compound, symmetry, system, theory, all-valley density-of-states mass m_DOS at 300 K [m_e], 300 K effective density of states of the band [×10¹⁹ per cm³], calculated Seebeck coefficient S at 300 K and 1 × 10¹⁸ cm⁻³ [uV/K], calculated maximum power factor S²σ at T = 300 K [μW/(cm K²)], electronic dielectric constant, static dielectric constant
cristobalite-like germanium(IV) selenide, I4̄2d, holes, PBEsol on HSE06 bands + spin-orbit coupling, 0.75, 1.6, 410, 4.3, 6.80, 10.7